| Compound | Space group | Functional | Mean longitudinal optical phonon energy [meV] |
|---|---|---|---|
| monoclinic CdSiAsP | No. 9 | r2SCAN | 33 |
| CdI2-type SiS2 | P-3m1 | r2SCAN+rVV10 and r2SCAN | 58 |
| triclinic Bi14WO24 (bismuth tungsten oxide) | No. 1 | r2SCAN | 43 |
| La2MgZnSe5 | Cmc21 | r2SCAN | 25 |
| B20 osmium monosilicide | - | r2SCAN | 50 |
| triclinic La3Mo4O16F | No. 2 | r2SCAN | 46 |
| marcasite-type iron diphosphide | No. 58 | r2SCAN | 57 |